crystal, space group, system, method, remark, result
CoPt₂Al₄, R-3m, under biaxial strain of +1.2% in the (0001) plane, PBEsol+DMFT, -, max. long-lived d moment (PM state) 0.093 μ_B; largest instantaneous d-shell magnetic moment 1.363 μ_B; quasiparticle mass renormalisation 1.144
RuCu₄Ag₄, I4/mmm, -, PBEsol+DMFT, -, max. long-lived d moment (PM state) 0.838 μ_B; largest instantaneous d-shell magnetic moment 1.641 μ_B; quasiparticle mass renormalisation 1.651
Cr2WMoN4, P3m1, -, PBEsol+DMFT, -, max. long-lived d moment (PM state) 0.856 μ_B; largest instantaneous d-shell magnetic moment 2.045 μ_B
Ti₂SiGe, Pmc2₁, (1+1) SL, PBEsol+DMFT, -, max. long-lived d moment (PM state) 0.047 μ_B; largest instantaneous d-shell magnetic moment 1.643 μ_B; quasiparticle mass renormalisation 1.149
MnRuNiAl, F-43m, "uniaxial [001] strain of +2.25%, laterally clamped", PBEsol+DMFT, -, max. long-lived d moment (PM state) 3.443 μ_B; largest instantaneous d-shell magnetic moment 3.635 μ_B
NbSn2S3Te2Se, Cm, -, PBEsol+DMFT, -, max. long-lived d moment (PM state) 0.237 μ_B; largest instantaneous d-shell magnetic moment 1.689 μ_B; quasiparticle mass renormalisation 1.107
InMnI3, -, "(110) film, about 8 Å thick (on the ordered crystal's own axes), with Br for the outermost I", PBEsol+DMFT, -, max. long-lived d moment (PM state) 4.841 μ_B; largest instantaneous d-shell magnetic moment 4.857 μ_B
cobalt distannide, I4/mcm, -, PBEsol+DMFT, -, max. long-lived d moment (PM state) 0.170 μ_B; largest instantaneous d-shell magnetic moment 1.394 μ_B; quasiparticle mass renormalisation 1.360
WC-type molybdenum monophosphide, -, under biaxial strain of +1% in the (0001) plane, PBEsol+DMFT, -, max. long-lived d moment (PM state) 0.025 μ_B; largest instantaneous d-shell magnetic moment 1.720 μ_B; quasiparticle mass renormalisation 1.093
HfMn₄P₂, P4₂/mnm, "(100) surface, film thickness 10.1 Å", PBEsol+DMFT, -, max. long-lived d moment (PM state) 3.369 μ_B; largest instantaneous d-shell magnetic moment 3.564 μ_B
NiAu₆Al, P4/mmm, -, PBEsol+DMFT, -, max. long-lived d moment (PM state) 0.406 μ_B; largest instantaneous d-shell magnetic moment 0.993 μ_B; quasiparticle mass renormalisation 1.684
WRh, Pmma, +1.2% biaxial strain in the (010) plane, PBEsol+DMFT, -, max. long-lived d moment (PM state) 0.030 μ_B; largest instantaneous d-shell magnetic moment 1.277 μ_B; quasiparticle mass renormalisation 1.043
dicobalt germanide, Pnma, -, PBEsol+DMFT, -, max. long-lived d moment (PM state) 0.342 μ_B; largest instantaneous d-shell magnetic moment 1.436 μ_B; quasiparticle mass renormalisation 1.650
Hf₃Mn₂Pd, P4/mmm, "(110) surface, film thickness 9.0 Å", PBEsol+DMFT, doubtful: the result may owe much to the strain of another method's geometry, max. long-lived d moment (PM state) 2.591 μ_B; largest instantaneous d-shell magnetic moment 3.015 μ_B
CoRh₃Bi₄P₄, P1, under biaxial strain of -3% in the (100) plane, PBEsol+DMFT, -, max. long-lived d moment (PM state) 0.072 μ_B; largest instantaneous d-shell magnetic moment 1.359 μ_B; quasiparticle mass renormalisation 1.069
WIr, -, "(110)-cut slab, t_film ≈ 8 Å, surface ∥ parent {100}_cubic, outermost Ir → Ni", PBEsol+DMFT, -, max. long-lived d moment (PM state) 0.065 μ_B; largest instantaneous d-shell magnetic moment 1.032 μ_B; quasiparticle mass renormalisation 1.089
Cu₃FeSe₄, P-43m, -, PBEsol+DMFT, -, max. long-lived d moment (PM state) 2.355 μ_B; largest instantaneous d-shell magnetic moment 2.701 μ_B
copper(II) aluminate spinel, -, -1% uniaxial strain parallel to [001], PBEsol+DMFT, -, max. long-lived d moment (PM state) 0.947 μ_B; largest instantaneous d-shell magnetic moment 0.976 μ_B
A15 V3Ge, Pm-3n, -, PBEsol+DMFT, -, max. long-lived d moment (PM state) 0.305 μ_B; largest instantaneous d-shell magnetic moment 1.886 μ_B
T′-lanthanum copper oxide, -, -, PBEsol+DMFT, -, max. long-lived d moment (PM state) 0.166 μ_B; largest instantaneous d-shell magnetic moment 0.741 μ_B; quasiparticle mass renormalisation 1.536
Mg₃Mn₂HgSe₆, P3m1, -, PBEsol+DMFT, not the ground state, max. long-lived d moment (PM state) 4.834 μ_B; largest instantaneous d-shell magnetic moment 4.851 μ_B
L12 FePt₃, Pm-3m, under biaxial strain of -0.8% in the (001) plane, PBEsol+DMFT, not the ground state, max. long-lived d moment (PM state) 2.893 μ_B; largest instantaneous d-shell magnetic moment 3.034 μ_B
CrAsSe, P213, -, PBEsol+DMFT, -, max. long-lived d moment (PM state) 3.253 μ_B; largest instantaneous d-shell magnetic moment 3.471 μ_B
rhombohedral LaFeO3, R-3c, -1% uniaxial strain along [0001], PBEsol+DMFT, -, max. long-lived d moment (PM state) 4.635 μ_B; largest instantaneous d-shell magnetic moment 4.667 μ_B